Computed values

r²SCAN + spin-orbit coupling predicts that valence-band holes in double perovskite Ca2MgTeO6 (remark: The holes are so heavy that they may hop rather than move in bands, which the calculation assumes) has a thermopower at 600 K for a doping level of 1e+18 cm⁻³ of 839 μV/K, a thermopower at 600 K for a doping level of 1e+19 cm⁻³ of 641 μV/K, a thermopower at 600 K for a doping level of 1e+20 cm⁻³ of 443 μV/K and a thermopower at 600 K for a doping level of 1e+21 cm⁻³ of 246 μV/K.